At the PET-MAD-S 1.6 (machine-learned potential) level, LaYOs4 (space group No. 216) (1 + 1 superlattice) shows a formation energy of -0.15 eV/atom.

At the r2SCAN level, MgRhF6 (space group No. 148) shows a site moments (Rh) of 0.58 μB and a site moments (F) of 0.04 μB.

According to r²SCAN+U, the (103) surface plane of Ba3Fe2O6 (space group No. 139) (top layer Ba, then O) has a moment within spheres of topmost atoms (Fe) of 3.61 μB.

According to HSE06+BSE, Mg2LaTaO6 (space group No. 148) (at 2.5 GPa) (remark: doubtful) has a binding energy of the lowest direct exciton of 1.023 eV, an energy of the lowest bright exciton of 5.079 eV, an onset of strong absorption (10 per μm) of 4.927 eV, a reflectance at 589 nm of 12.67 % and a refractive index at 589 nm of 2.105.

According to r²SCAN+rVV10, ReCl5 (rhenium pentachloride) (space group No. 14) has a nearest neighbours (Re–Cl) of 2.23 Å.

At the r²SCAN+rVV10 level, Pa-3 MgSe2(100) on Fd-3m Si(111) shows a shortest distance across of 2.27 Å.

According to r²SCAN+rVV10 with HSE06 band edges, a tellurium vacancy in Ag2HgSnTe2Se2 (space group No. 5) (in the growth that favours it most) (remark: further charges may be stable) has a formation energy with Fermi level at valence band top (charge 0) of 1.33 eV.

At the r²SCAN + spin-orbit coupling level, Ca3InAs2N (space group Immm) (remark: The undoped crystal's own electrons and holes change the coefficient by 10 μV/K or more up to 10¹⁹ per cm³ at 300 K, up to 10²⁰ at 600 K and up to 10²⁰ at 900 K, and the second set's often at heavier doping and lower temperature too. Those values, of which some even have their sign reversed, hang on the gap, and on giving electrons and holes the same relaxation time. r2SCAN usually makes a gap too narrow. HSE06 gives these bands a gap of 0.02 eV) shows a undoped conductivity over relaxation time (c, 300 K) of 0.84 ×10¹⁸ per Ω m s, a undoped conductivity over relaxation time (c, 600 K) of 2.3 ×10¹⁸ per Ω m s and a undoped conductivity over relaxation time (c, 900 K) of 4.6 ×10¹⁸ per Ω m s.

At the r2SCAN level, MgPt8In2 (space group No. 71) shows an interband ε2 (3 eV) of 13 and an interband ε2 (5 eV) of 5.9.

According to r²SCAN+rVV10, Cd3Ge5Cl16 (space group No. 8) has a mean Bader charge (Cd) of 1.22 e, a mean Bader charge (Ge) of 1.18 e and a mean Bader charge (Cl) of -0.60 e.

At the r²SCAN+rVV10 level, the SrMg(111) [Pm-3m]/TiS2(0001) [P-3m1] interface (remark: this method failed a lab check: work of separation) shows a work of separation of 2.04 J/m².

At the r2SCAN level, ScCoGa (space group No. 12) shows a largest spin moment within a sphere of 1.29 μB.

At the HSE06 level, a calcium vacancy in Ca2PtSnO6 (space group No. 14) (remark: further charges may be stable) shows a transition level above valence band (-1/-2) of 0.64 eV and a transition level below conduction band (-1/-2) of 2.12 eV.

At the r2SCAN level, La8RhCu2 (space group No. 12) shows an elastic constant (C44) of 15.6 GPa, an elastic constant (C55) of 9.7 GPa, an elastic constant (C66) of 22.1 GPa, an elastic constant (C15) of 2.7 GPa, an elastic constant (C25) of 0.7 GPa and an elastic constant (C35) of -4.0 GPa.

According to PBEsol+D3(BJ), LiAg2AlF6 (space group No. 225) (remark: doubtful: it includes the strain energy of another functional's geometry) has a formation energy of -2.32 eV/atom.

According to r2SCAN, HoTi2Al (space group Cmmm) has a density of 5.80 g/cm³, an energy above competing phases of 66 meV/atom and a states at Fermi level of 0.93 per eV per atom.